Calculated properties

Ag (Fm-3m) | GFN1-xTB (tight binding) | unit-cell volume: 75.71 Å³ | number of atoms in the cell: 4 | volume per atom: 18.93 Å³
Al3O4 (Imma) | PBE | unit-cell volume (Z = 4): 275.8 Å³
CaMg11Pd (C2/m) | r2SCAN | unit-cell volume (Z = 2): 592.0 Å³
La4Ca2Ge2ON (I4/mmm) | r2SCAN | unit-cell volume: 477.3 Å³ | number of atoms in the cell: 20